First-principles data

crystal	symmetry	theory	result
MoBO3	P63/mmc	HSE06	volume of the unit cell (Z = 2) 125.1 Å³
IrCuAl$_{2}$	P4/mmm	PET-OMAD-S (machine-learned potential)	conventional cell volume 52.54 Å³; number of atoms in the cell 4; volume per atom 13.14 Å³
CrIr$_{2}$Ru$_{3}$	Amm2	PBEsol	unit-cell volume (12 atoms) 158.8 Å³; volume per atom 13.23 Å³
SrAuGe	P-6m2	r²SCAN	unit cell volume (3 atoms) 75.87 Å³; volume per atom 25.29 Å³
delafossite AgScO$_{2}$	-	r²SCAN	volume of the conventional unit cell (hexagonal axes, 12 atoms) 165.4 Å³; volume per atom 13.78 Å³
Sr$_{6}$Te$_{3}$S$_{2}$Se	C2	optB88-vdW	conventional cell volume (24 atoms) 791.4 Å³
Ba2Ca2Au4As3P	Cm	PET-OMAD-S (machine-learned potential)	cell volume (24 atoms) 568.1 Å³; volume per atom 23.67 Å³
LuSbO$_{4}$	I4$_{1}$/a	vdW-DF2	volume of the unit cell (24 atoms) 315.9 Å³
Sn$_{3}$S$_{2}$Te	P-3m1	optB86b-vdW	unit cell volume 320.3 Å³; number of atoms in the cell 12; volume per atom 26.69 Å³
Cd2NbVO7	Ima2	PBE+U	cell volume V (44 atoms) 557.9 Å³
kesterite Cu2ZnSnSe4	I-4	HSE06	volume of the unit cell 375.7 Å³; number of atoms in the cell 16
SnSe7	P1	r²SCAN+rVV10	unit cell volume 1933 Å³; number of atoms in the cell 64